- Y2Se2Te (Immm): PBEsol cell volume (Z = 2) 308.6 Å³
- Nd2V2O4(SeO3)4·H2O (C2/c): r2SCAN cell volume (Z = 4) 1441 Å³
- GeZnSeTe (P-6m2): rev-vdW-DF2 cell volume (8 atoms) 243.1 Å³
- AlB2-type YB2: PBEsol cell volume 35.49 Å³, number of formula units Z 1
- ordered Hf0.5Zr0.5O2 (I41/a): PBEsol cell volume (24 atoms) 262.7 Å³
- Mn2TmGe2 (I4/mmm): MS-PBEl cell volume (Z = 2) 165.6 Å³, volume per atom 16.56 Å³
- NbGeAs (P4/nmm): r2SCAN cell volume 102.2 Å³, number of formula units Z 2
- Al2ZrSi (I4/mmm): r2SCAN cell volume 133.4 Å³, number of atoms in the cell 8
- Ir2Pt2Ni3Al7 (P4/mmm): HISS cell volume (14 atoms) 179.7 Å³
- Zn4FeMn (P4/mmm): LDA cell volume 73.48 Å³, number of formula units Z 1
- MoS3 (Pnma): rVV10 cell volume (Z = 4) 395.1 Å³, volume per atom 24.69 Å³
- NbWS4 (P-6m2): PBE+D3(BJ) cell volume (6 atoms) 107.9 Å³
- Ti2TaNbCu8 (C2/m): r2SCAN cell volume 316.9 Å³, number of formula units Z 2, volume per atom 13.20 Å³
- ZnFeO(PO4) (Cc): r2SCAN+U cell volume 370.2 Å³, number of atoms in the cell 32
- PtCo3V2 (Cmmm): r2SCAN cell volume (Z = 2) 146.4 Å³
- Mg2Cd2CaZnSe6 (Cm): PBEsol cell volume (24 atoms) 657.4 Å³, volume per atom 27.39 Å³
- 3R-GaSe: rev-vdW-DF2 cell volume (hexagonal axes, Z = 6) 298.8 Å³, volume per atom 24.90 Å³
- LiAg2TaS4 (I-42m): r2SCAN+rVV10 cell volume 341.9 Å³, number of formula units Z 2, volume per atom 21.37 Å³
- SrSc3Zn2 (P4/mmm): r2SCAN cell volume (Z = 1) 144.3 Å³, volume per atom 24.06 Å³
- Cu2Cd (I4/mmm): PET-OMat-S (machine-learned potential) cell volume 88.72 Å³, number of atoms in the cell 6
- ZnRh2Hf (Fm-3m): r2SCAN+D3(BJ)+SOC cell volume 237.8 Å³, number of formula units Z 4
- La2Ca5C (P63/mmc): PBE cell volume (16 atoms) 582.7 Å³
- WMgHoLiN4 (Pc): PBEsol cell volume (16 atoms) 211.7 Å³, volume per atom 13.23 Å³
- In4S3Se3 (C2): PET-MAD-S 1.6 (machine-learned potential) cell volume 479.7 Å³, number of formula units Z 2
- CrAgF4 (P2/c): PBE+U cell volume (Z = 2) 178.7 Å³
- HfTiPb2O6 (Amm2): PBEsol (remark: doubtful) cell volume 264.6 Å³, number of atoms in the cell 20, volume per atom 13.23 Å³
- SrCaSb4O8 (Cm): rev-vdW-DF2 cell volume (28 atoms) 486.1 Å³, volume per atom 17.36 Å³
- RuMg2Ca3O3 (P4/mmm): r2SCAN+rVV10 cell volume 131.9 Å³, number of formula units Z 1
- ScCsTe2 (Ama2): r2SCAN cell volume 805.1 Å³, number of formula units Z 4, volume per atom 50.32 Å³
- 1T-CoSe2: rVV10 cell volume 56.29 Å³, number of formula units Z 1
- ZnAg2La (R-3m): PET-OMAD-S (machine-learned potential) cell volume (hexagonal axes, 12 atoms) 265.1 Å³, volume per atom 22.10 Å³
- InCuSe2 (P63/mmc): SevenNet-0 (machine-learned potential) cell volume (Z = 2) 217.6 Å³